{"compound": "SbS2", "space_group": "C2/m", "method": "r2SCAN+rVV10", "vibrational entropy (50 K) [J/(mol K)]": 15.6, "vibrational entropy (100 K) [J/(mol K)]": 38.4, "vibrational entropy (200 K) [J/(mol K)]": 76.2, "vibrational entropy (298 K) [J/(mol K)]": 102.6, "vibrational entropy (600 K) [J/(mol K)]": 152.4, "vibrational entropy (1000 K) [J/(mol K)]": 190.2}
{"compound": "Al3PAsSb", "space_group": "Cm", "method": "PET-OMAD-S (machine-learned potential)", "lowest optical phonon at the zone centre (negative if imaginary) [cm⁻¹]": 75.75, "mean linear thermal expansion coefficient at 300 K [10⁻⁶/K]": 3.284, "mean Grüneisen parameter at 300 K": 0.421, "heat capacity at constant pressure at 300 K [J/(mol K)]": 131.76, "entropy at 298.15 K [J/(mol K)]": 168.30}
{"compound": "Ni5Cu2Sb", "space_group": "I4/mmm", "method": "r2SCAN", "energy above hull [meV/atom]": 41, "cohesive energy [eV/atom]": 4.22, "states at Fermi level [per eV per atom]": 0.63, "unenhanced Sommerfeld coefficient [mJ/(mol K²)]": 11.92, "density [g/cm³]": 9.62, "formation energy with spin-orbit coupling [eV/atom]": -0.022}
{"compound": "ilmenite-type LiNbO3", "space_group": "R-3", "method": "r2SCAN", "isochoric heat capacity (50 K) [J/(mol K)]": 10.5, "isochoric heat capacity (100 K) [J/(mol K)]": 36.5, "isochoric heat capacity (200 K) [J/(mol K)]": 74.5, "isochoric heat capacity (298 K) [J/(mol K)]": 94.5, "isochoric heat capacity (600 K) [J/(mol K)]": 115.0, "isochoric heat capacity (1000 K) [J/(mol K)]": 121.0, "lab value": "LiNbO3 (R3c): heat capacity 96 J/(mol K) (single crystal, 298 K, near-stoichiometric composition)"}
{"compound": "Sc5Ni", "space_group": "P6_3/mmc", "method": "PBEsol+DMFT", "electronic heat capacity coefficient γ [mJ/(mol K²)]": 26.064}
{"compound": "CoAgCu6", "space_group": "P2/m", "method": "PBEsol+DMFT", "electronic heat capacity coefficient γ [mJ/(mol K²)]": 45.336}
{"compound": "YMg2Ge2", "space_group": "I4/mmm", "method": "r2SCAN", "energy above hull [meV/atom]": 111, "cohesive energy [eV/atom]": 3.56, "states at Fermi level [per eV per atom]": 0.40, "unenhanced Sommerfeld coefficient [mJ/(mol K²)]": 4.70, "density [g/cm³]": 4.49}
{"compound": "KCaVO4", "space_group": "Cmcm", "method": "r2SCAN", "vibrational entropy (50 K) [J/(mol K)]": 11.2, "vibrational entropy (100 K) [J/(mol K)]": 42.7, "vibrational entropy (200 K) [J/(mol K)]": 106.4, "vibrational entropy (298 K) [J/(mol K)]": 156.8, "vibrational entropy (600 K) [J/(mol K)]": 261.1, "vibrational entropy (1000 K) [J/(mol K)]": 345.8}
{"compound": "Au3Ge2Sb2", "space_group": "C2/m", "method": "r2SCAN", "energy above hull [meV/atom]": 90, "cohesive energy [eV/atom]": 3.25, "states at Fermi level [per eV per atom]": 0.33, "unenhanced Sommerfeld coefficient [mJ/(mol K²)]": 5.53, "density [g/cm³]": 10.21, "formation energy with spin-orbit coupling [eV/atom]": 0.033}
{"compound": "MgNiPt2", "space_group": "Cmmm", "method": "r2SCAN", "energy above hull [meV/atom]": 41, "cohesive energy [eV/atom]": 4.93, "states at Fermi level [per eV per atom]": 0.59, "unenhanced Sommerfeld coefficient [mJ/(mol K²)]": 5.52, "density [g/cm³]": 13.93, "formation energy with spin-orbit coupling [eV/atom]": -0.477}
{"compound": "Co2PtPdSi2", "space_group": "P-4m2", "method": "PBEsol+DMFT", "electronic heat capacity coefficient γ [mJ/(mol K²)]": 10.206}
{"compound": "MoSi3C4", "space_group": "Pmm2", "system": "ordered, space group Pmm2", "method": "PBEsol+DMFT", "electronic heat capacity coefficient γ [mJ/(mol K²)]": 8.720}
{"compound": "ZrRuCoGa", "space_group": "F-43m", "method": "PBEsol+DMFT", "electronic heat capacity coefficient γ [mJ/(mol K²)]": 1.228}
{"compound": "Nb4SiTe4", "space_group": "Pbam", "method": "r2SCAN+rVV10", "energy above hull [meV/atom]": 0.0, "cohesive energy [eV/atom]": 5.37, "states at Fermi level [per eV per atom]": 0.13, "unenhanced Sommerfeld coefficient [mJ/(mol K²)]": 2.61, "density [g/cm³]": 6.39, "formation energy with spin-orbit coupling [eV/atom]": -0.706}
{"compound": "CuZn2AlSe4", "space_group": "I-42m", "method": "r2SCAN", "vibrational entropy (50 K) [J/(mol K)]": 35.2, "vibrational entropy (100 K) [J/(mol K)]": 100.0, "vibrational entropy (200 K) [J/(mol K)]": 204.8, "vibrational entropy (298 K) [J/(mol K)]": 276.8, "vibrational entropy (600 K) [J/(mol K)]": 411.2, "vibrational entropy (1000 K) [J/(mol K)]": 512.0}
{"compound": "Ca2InSn", "space_group": "P2_1/m", "method": "r2SCAN", "energy above hull [meV/atom]": 18, "cohesive energy [eV/atom]": 3.14, "states at Fermi level [per eV per atom]": 0.37, "unenhanced Sommerfeld coefficient [mJ/(mol K²)]": 3.52, "density [g/cm³]": 4.23, "formation energy with spin-orbit coupling [eV/atom]": -0.684}
{"compound": "RhPd4Zn5", "space_group": "P4/mmm", "system": "uniaxial strain ∥ [001]: +3%", "method": "PBEsol+DMFT", "electronic heat capacity coefficient γ [mJ/(mol K²)]": 9.44}
{"compound": "Pt7Ni4", "space_group": "P-1", "system": "(100)-oriented surface, slab thickness = 4.5 Å", "method": "PBEsol+DMFT", "electronic heat capacity coefficient γ [mJ/(mol K²)]": 97.41}
{"compound": "PtIn3Ga", "space_group": "C2/m", "method": "r2SCAN", "energy above hull [meV/atom]": 105, "cohesive energy [eV/atom]": 3.42, "states at Fermi level [per eV per atom]": 0.36, "unenhanced Sommerfeld coefficient [mJ/(mol K²)]": 4.25, "density [g/cm³]": 8.94, "formation energy with spin-orbit coupling [eV/atom]": -0.267}
{"compound": "SrEuW4O12", "space_group": "Pmm2", "method": "r2SCAN+U", "energy above hull [meV/atom]": 72, "states at Fermi level [per eV per atom]": 0.10, "unenhanced Sommerfeld coefficient [mJ/(mol K²)]": 4.1, "density [g/cm³]": 8.16, "states at Fermi level with spin-orbit coupling [per eV per atom]": 0.13}
{"compound": "BaPtAs2", "space_group": "Cmcm", "method": "r2SCAN", "energy above hull [meV/atom]": 27, "cohesive energy [eV/atom]": 4.33, "states at Fermi level [per eV per atom]": 0.32, "unenhanced Sommerfeld coefficient [mJ/(mol K²)]": 2.96, "density [g/cm³]": 8.52, "formation energy with spin-orbit coupling [eV/atom]": -0.957}
{"compound": "Mn2RhIr", "space_group": "I4/mmm", "method": "r2SCAN", "energy above hull [meV/atom]": 4, "cohesive energy [eV/atom]": 5.20, "states at Fermi level [per eV per atom]": 0.64, "unenhanced Sommerfeld coefficient [mJ/(mol K²)]": 6.04, "density [g/cm³]": 12.41, "formation energy with spin-orbit coupling [eV/atom]": -0.443}
{"compound": "PdGa5", "method": "r2SCAN", "volume change on forming from the elements [%]": -7.45, "heat of formation [kJ/mol]": -128.4, "energy above competing phases [kJ/mol]": 7.2, "Young's modulus [GPa]": 114, "bulk modulus [GPa]": 86, "shear modulus [GPa]": 44}
{"compound": "Li3Hg2PtO6", "space_group": "C2/m", "method": "r2SCAN", "energy above hull [meV/atom]": 116, "cohesive energy [eV/atom]": 3.41, "states at Fermi level [per eV per atom]": 0.34, "unenhanced Sommerfeld coefficient [mJ/(mol K²)]": 9.6, "density [g/cm³]": 8.54, "formation energy with spin-orbit coupling [eV/atom]": -1.048}